{"compound": "F_O at the Pt(110)/β-Ga₂O₃(100) interface", "system": "1.89×10¹⁴ per cm²", "method": "DFT-r2SCAN", "remark": "a lone dopant may differ; an idealized interface; this method failed its lab check on Si and Ge", "electron barrier change due to interface doping, ΦBn(doped) − ΦBn(clean) [eV]": -0.35}